Computed values

When InCoO₃ in Cmcm is calculated with r²SCAN, the ΔE_f is -1.48 eV/atom.

We ran r²SCAN on LaSrPSe in P4/mmm and found that its average volume per atom is 29.2 A^3/atom.

When olivine-type FeLiAsO₄ is calculated with HSE, the maximum absolute site-projected moment within Fe spheres is 3.46 μ_B.

When IrI₃ in C2/m is calculated with r2SCAN+rVV10, the average QTAIM charge of Ir is 0.17 e and the average QTAIM charge of I is -0.06 e.

When antimonene monolayer on a Ru(0001) electrode is calculated with r2SCAN+rVV10, the unrelaxed work of adhesion is 1.896 J/m², the interlayer spacing at the contact is 2.408 Å, the contact work function is 5.119 eV and the vacuum level with the sheet relative to that without it is -0.690 eV.

We ran r²SCAN on Mg₅CaS₆ in C2/m and found that its Frohlich mass (hole) is 1.1 mₑ and its Fröhlich-model mass m* of conduction electrons is 0.45 mₑ.

When AlNb₃CN in P3̄m1 is calculated with GGA-PBEsol, the lowest zone-centre optic mode frequency (negative when imaginary) is 62.80 cm-1.

When the (111) surface of Ti5P3 in Pnma is calculated with r²SCAN, the surface energy σ is 1.82 J/m².

When ZrVGe in P4/nmm is calculated with r2SCAN + spin-orbit coupling, the orbital magnetic moment of vanadium with spins along c is -0.017 μ_B and the orbital magnetic moment of vanadium with spins along the a axis is -0.019 μ_B.

We ran r²SCAN on CuMg₂₃Y₆ in Fm3̄m and found that its compression modulus is 43 GPa.

We ran r2SCAN with HSE06 band edges on a missing lithium atom (v(Li)) in beta-TaLi₃O₄ (8f lattice site located at 0.19, 0.12, 0.89) and found that its trap level E_t − E_v (0/−) is 1.30 eV and its trap depth E_c − E_t (0/−) is 4.91 eV.

We ran r2SCAN+rVV10 on NbTi₂CN₂ in I4mm and found that its electronic density of states near the Fermi level (within about 0.4 eV) is 0.336 states/eV per atom.

When Ir₃Rb₂CsSe₆ in Cm (with the lattice vectors of CsRb₂Ir₃S₆) is calculated with r²SCAN, the calculated E_g^dir is 1.468 eV.

When NiIr₂La₂ in Immm is calculated with r²SCAN, the electronic density of states near the Fermi level (within about 0.2 eV) is 0.459 states/eV per atom, the direction-averaged ω_p is 3.127 eV and the product of resistivity and electron mean free path, averaged over directions is 23.26 10⁻¹⁶ Ω m².

When W substituting for Ni in Ni in Fm-3m (1 in 27) is calculated with BEEF-vdW (remark: doubtful), the electronic density of states near the Fermi level (within about 0.4 eV) is 1.475 states/eV per atom and the net spin magnetisation per cell is 11.93 μ_B.

We ran GGA-PBEsol on a (010)-oriented Pt₅Mo surface in Cmmm (t_film = 5.9 Å) and found that its electronic density of states near the Fermi level (within about 0.2 eV) is 1.440 states/eV per atom.

When Zn₇Pd₂Zr₃ in R3̄m is calculated with r²SCAN, the μ_0M_s is 0.16 T and the spin polarization at the Fermi level is 7 %.

When PtY₅Te₄ in I4/mmm is calculated with r2SCAN+rVV10, the number of electrons in occupied 5p states per Te atom is 4.5 and the E_F-referenced center of mass of the occupied Te 5p partial DOS is -4.19 eV.

When Zn₃Pd₂Hf₂ in C2/m is calculated with r²SCAN, the ΔE_f is -0.50 eV/atom.

We ran r2SCAN+rVV10 with HSE06 band edges on a missing silicon atom (v(Si)) in Sr₂Si₂Se₅ in P2₁/c (on the 4e position, fractional coordinates 0.49, 0.02, 0.69) (remark: further charges may be stable) and found that its zero-phonon transition energy for hole capture by the q = -1 defect is 1.65 eV, its reorganization energy for hole capture by the q = -1 defect is 1.02 eV, its mean phonon energy ħω for hole capture at q = -1 is 16 meV, its lower limit of the Huang-Rhys parameter for hole capture at q = -1 is 62.4, its classical barrier ΔE_b for non-radiative hole capture in the -1 charge state is 0.10 eV and its emission peak energy for radiative hole capture in charge state -1 is 0.62 eV.

When electrons in MgMoN2 in P63/mmc is calculated with HSE06 + spin-orbit coupling, the 900 K Seebeck coefficient when doped to 1e+18 carriers per cubic centimeter is -692 μV/K, the 900 K Seebeck coefficient when doped to 1e+19 carriers per cubic centimeter is -499 μV/K, the 900 K Seebeck coefficient when doped to 1e+20 carriers per cubic centimeter is -302 μV/K and the 900 K Seebeck coefficient when doped to 1e+21 carriers per cubic centimeter is -116 μV/K.

We ran HSE on Si on Y's site next to a vacancy of Y in cubic Y2O3 in Ia-3 (remark: Si_Y–v_Y(+2) can rearrange into a lower defect; the host may rearrange around Si_Y–v_Y(+2); a lower state of Si_Y–v_Y(+2) may be missing) and found that its total magnetic moment in charge state +2 is 2 μ_B.

When CaTi₂O₄(001) grown on TiN(100) is calculated with r2SCAN+rVV10, the work per unit area to separate the interface into two free surfaces is 1.81 J/m², the shortest interatomic distance across the interface is 2.01 Å and the contact potential difference V_CPD is -0.0149 eV.

When Y3Tl in Pm-3m is calculated with GGA-PBEsol, the average volume per atom is 27.4 A^3/atom.

When TiMnLiO₄ in C2/c is calculated with r²SCAN, the frequency of the lowest-lying optic mode at the zone centre is 13 cm-1.

When Au₄AgMg₅ in P4/mmm is calculated with r²SCAN, the Fermi-level DOS including spin-orbit effects is 0.28 per eV per atom.

When Cr(PO4)F in C2/c is calculated with r2SCAN+U, the second-order elastic constant C44 is 19.0 GPa, the second-order elastic constant C55 is 81.7 GPa, the second-order elastic constant C66 is 49.4 GPa, the second-order elastic constant C15 is 17.4 GPa, the second-order elastic constant C25 is 15.7 GPa and the second-order elastic constant C35 is -11.3 GPa.

When In₂AuDy in Cmcm is calculated with r2SCAN with the coupling to phonons, the r2SCAN Sommerfeld coefficient is 5.24 mJ/(mol K²).

We ran r2SCAN+rVV10 on CsC₄O₃SF₉ in P2₁ and found that its energy above hull (E_hull) is 148 meV/atom, its cohesive energy per atom is 4.51 eV/atom and its density is 2.85 g/cm3.

When Ga₂Cd₃Te₆ in C2 is calculated with r²SCAN, the density is 5.57 g/cm3, the energy relative to competing phases is 19 meV/atom and the cohesive energy per atom is 2.53 eV/atom.

We ran r²SCAN on La2Ni3RuSb4 in P-4m2 and found that its minimum Ni–Sb interatomic distance is 2.53 Å, its minimum Ru–Sb interatomic distance is 2.63 Å and its minimum La–Ni interatomic distance is 3.36 Å.

We ran r²SCAN on Ga₃Cu₂Ca₄ in C2/m and found that its V_zz at the Cu nucleus is 3.04 ×10²¹ V/m², its η_Q(Cu) is 0.97, its modulus of the copper nuclear quadrupole coupling e²Qq/h is 16.2 MHz and its highest zero-field quadrupole resonance frequency of the Cu nuclei is 9.27 MHz.